First-principles data

Mg2CrTiN4 (C2/m), u: 5.7, j: 0.45, double counting: fixed, bands: pbesol, kelvin: 600 / PBEsol+DMFT at 600 K with U = 5.7 eV, J = 0.45 eV and a fixed double counting / smaller of the magnetic-ion shares of the valence and conduction band edge states in DMFT, taken as 0 when no gap exists or a wide band sets it 0.00 %